First-principles data

Crystal; Space group; Functional; 400–700 nm absorption cross section per volume of a sphere in water in the small-particle limit [μm²/μm³]; 700–1350 nm absorption cross section per volume of a sphere in water in the small-particle limit [μm²/μm³]
Bi₂Sn₆Ru; P-62m, no. 189; r2SCAN+rVV10; 9.5; 3.1
AgMg₃Ba₂; R-3m, no. 166; DFT (r2SCAN); 34; 5.2
InAuNb₄; Cmmm, no. 65; DFT (r2SCAN); 12; 4.2
L21 InAu₂Tb; -; DFT (r2SCAN); 29; 2.9
BaMg2ZnGa; I4mm; DFT (r2SCAN); 21; 5.6
HoMo6S8; R-3; DFT (r2SCAN); 8.0; 1.1
Au₇Mg₃; C2/m, no. 12; DFT (r2SCAN); 23; 2.0
GaCu₃Y₂; Fmmm, no. 69; DFT (r2SCAN); 35; 3.8
AlCa₄P; P2/c, no. 13; DFT (r2SCAN); 25; 7.5
Pd8AgAl2; Immm; DFT (r2SCAN); 18; 4.7
SrPd6Sn4; P-6m2; DFT (r2SCAN); 21; 5.9
Yb₃SbIBr₂; P4/mmm, no. 123; r2SCAN+rVV10; 9.4; 5.3
C₆H₈FeN₁₀O₂S₂; C2/c, no. 15; r2SCAN+rVV10; 5.2; 0.23
Al₃GaIr₄; P4/mmm, no. 123; DFT (r2SCAN); 15; 6.3
BaAu2Al3; Cmcm; DFT (r2SCAN); 13; 3.5
Zn₉Ni₂Sr₃; Immm, no. 71; DFT (r2SCAN); 23; 5.1
La2Ir3PdGa4; P-4m2; DFT (r2SCAN); 16; 5.8
Bi₃RhSr; Pmn2₁, no. 31; r2SCAN+rVV10; 15; 5.7
InCo₄Hf; F-43m, no. 216; DFT (r2SCAN); 13; 3.5
Al₈Pd₃Y₃; Immm, no. 71; DFT (r2SCAN); 14; 3.9
Sr2Pt3CuSb4; P-4m2; DFT (r2SCAN); 22; 7.5
Ga₃PdSr; Cmcm, no. 63; DFT (r2SCAN); 21; 4.8
Ag₂TeS₃; C2/c, no. 15; DFT (r2SCAN); 10; 2.4
Y12MgCu6; Im-3; DFT (r2SCAN); 24; 6.0
Tb3SiBr3; I4132; r2SCAN+rVV10; 19; 14
Ni₂Zr₂Si; C2/c, no. 15; DFT (r2SCAN); 17; 4.9
Al₈CaSr₃; P3m1, no. 156; DFT (r2SCAN); 17; 5.0
PdIr₂Mg₂Sc₅; P4/mbm, no. 127; DFT (r2SCAN); 20; 5.4
Y3SbP2; P-3m1; DFT (r2SCAN); 13; 5.3
In₃ZrMg₂; Cmmm, no. 65; DFT (r2SCAN); 9.9; 3.4
SrRh6Si4; P-6m2; DFT (r2SCAN); 15; 4.4
YPd3S4; Pm-3n; DFT (r2SCAN); 14; 4.6